Computed values

Ba1 F8 I2 (I-4, No. 82) by r²SCAN → electrons per atom (filled shells, Ba 5p) 6.0, band centre from the valence band top (filled shells, Ba 5p) -10.59 eV, electrons per atom (filled shells, I 5p) 3.0, band centre from the valence band top (filled shells, I 5p) -3.08 eV, electrons per atom (filled shells, F 2p) 5.5, band centre from the valence band top (filled shells, F 2p) -3.72 eV
Ag1 O8 W2 Y1 (C2/m, No. 12) by r²SCAN → electrons per atom (filled shells, O 2p) 4.8, band centre from the valence band top (filled shells, O 2p) -2.94 eV
Ag3 F4 (I4/mmm, No. 139) by r²SCAN → electrons per atom (filled shells, Ag 4d) 9.7, band centre from the Fermi level (filled shells, Ag 4d) -1.83 eV, electrons per atom (filled shells, F 2p) 5.7, band centre from the Fermi level (filled shells, F 2p) -3.89 eV
A15 Nb3Ge by r²SCAN → electrons per atom (filled shells, Nb 4d) 4.3, band centre from the Fermi level (filled shells, Nb 4d) -1.90 eV, electrons per atom (filled shells, Ge 4s) 1.2, band centre from the Fermi level (filled shells, Ge 4s) -9.26 eV, electrons per atom (filled shells, Ge 4p) 2.9, band centre from the Fermi level (filled shells, Ge 4p) -3.33 eV